Q: What does r2SCAN+rVV10 give for CrP2Se6 (space group R3)?
A: The interlayer slip barrier per unit area is 1.20 meV/Å^2 and the sliding barrier ΔE_slide (larger value if there are two inequivalent gaps) is 1.20 meV/Å^2.

Task: estimate the r2SCAN+D4 result for rhombohedral As2Te3.
Answer: interlayer slip barrier per unit area 2.09 meV/Å^2 and sliding barrier ΔE_slide (larger value if there are two inequivalent gaps) 2.09 meV/Å^2

Q: What does r2SCAN+rVV10 give for rhombohedral lanthanum iridium bromide La4Ir2Br (space group R-3m)?
A: The interlayer slip barrier per unit area is 6.09 meV/Å^2 and the sliding barrier ΔE_slide (larger value if there are two inequivalent gaps) is 6.09 meV/Å^2.